DFT results

formula	symmetry	theory	result
rhombohedral SrMgSeTe	R3m, rhombohedral	PBEsol	unit-cell volume (hexagonal axes) 331.7 Å³; number of formula units Z 3
PtGa5	I4/mcm	r²SCAN	unit-cell volume (Z = 4) 411.1 Å³
monoclinic C₅Si₃	Cm, monoclinic	HSE06	unit-cell volume (Z = 2) 145.6 Å³
orthorhombic Cd₂(SeO₃)F₂	Pnma, orthorhombic	r²SCAN	unit-cell volume 480.3 Å³; number of atoms in the cell 32; volume per atom 15.01 Å³